Computed values

Crystal; Space group; Method; Reflectance (450 nm) [%]; Reflectance (550 nm) [%]; Reflectance (633 nm) [%]; Reflectance (650 nm) [%]
Ba2Pd6As3; P-62m; r²SCAN; 50; 46; 50; 50
Ca₂Rh₂CuSi₃; Amm2; r²SCAN; 50; 51; 55; 56